Simulation summary

We ran PBE on orthorhombic TbSF (#62) and found that its volume of the unit cell (Z = 4) is 206.5 Å³.

When rhombohedral Ta6CSb (#148) is calculated with r2SCAN+rVV10, the unit cell volume (hexagonal axes, Z = 3) is 405.9 Å³ and the volume per atom is 16.91 Å³.

We ran r2SCAN on orthorhombic ZrNbW2N4 (#25) and found that its cell volume V (8 atoms) is 85.44 Å³.

We ran PET-OMAD-S (machine-learned potential) on TaZr2W2Mo (Amm2) and found that its unit-cell volume (Z = 2) is 209.8 Å³.

When monoclinic MgGa (#12) is calculated with r2SCAN, the unit cell volume (Z = 8) is 300.2 Å³.

We ran r2SCAN+U on monoclinic GdV2O4 (#5) and found that its volume of the unit cell is 322.3 Å³ and its number of formula units Z is 4.

When tetragonal CsY10O10 (#139) is calculated with r2SCAN+rVV10, the cell volume V is 992.9 Å³, the number of atoms in the cell is 42 and the volume per atom is 23.64 Å³.

We ran r2SCAN on hexagonal Hf2IrPt4Au (#189) and found that its volume of the conventional unit cell is 389.8 Å³ and its number of atoms in the cell is 24.

We ran PBEsol on tetragonal LiCrPO4 (#82) and found that its unit cell volume (14 atoms) is 164.7 Å³ and its volume per atom is 11.77 Å³.

When tetragonal Cu4NiAgAl6 (#139) is calculated with EAM (force field) (remark: doubtful: it relaxed to a cell whose proportions differ from the given one's by over 8%), the unit cell volume is 365.0 Å³ and the number of formula units Z is 2.

When trigonal AlBNSb (#156) is calculated with r2SCAN, the volume of the conventional unit cell (Z = 1) is 58.10 Å³.

When triclinic Sn2Si2O7 (#2) is calculated with r2SCAN, the conventional cell volume (44 atoms) is 552.6 Å³.

We ran WC on tetragonal MgCdTe2 (#122) and found that its unit-cell volume is 546.5 Å³ and its number of formula units Z is 4.

When trigonal PbZn3SSe3 (#156) is calculated with r2SCAN, the unit cell volume is 200.8 Å³ and the number of formula units Z is 1.

We ran PET-OMat-S (machine-learned potential) on tetragonal RuCu3Al5 (#119) and found that its unit-cell volume is 283.1 Å³, its number of formula units Z is 2 and its volume per atom is 15.73 Å³.

When Co3Rh5 (P4/mmm) is calculated with GAM (remark: doubtful), the unit cell volume (Z = 1) is 108.2 Å³.